Computed values

## monoclinic Ag2HgSiSeS3 [Cm]
r2SCAN results
pressure coefficient dω/dp of the highest optical phonon: 11.4 cm-1/GPa
−d ln ω_max/d ln V: 1.19
lowest Grüneisen parameter among modes from 50 cm-1 upward: 0.4
bulk modulus: 53 GPa

## monoclinic NdSbO4 [P21/c]
r2SCAN results
pressure coefficient dω/dp of the highest optical phonon: 5.8 cm-1/GPa
−d ln ω_max/d ln V: 1.18
lowest Grüneisen parameter among modes from 50 cm-1 upward: 0.1
bulk modulus: 154 GPa